DFT results

AlVO$_{4}$ (P$\bar{1}$, triclinic), Al on the vanadium site (Al$_{\mathrm{V}}$), 2i site at (0.2, 0.1, 0.84) / r²SCAN with HSE06 band edges (remark: further charges may be stable) / no. of unpaired electrons for defect charge +1 1 / no. of unpaired electrons for defect charge -1 1 / no. of unpaired electrons for defect charge -2 0.00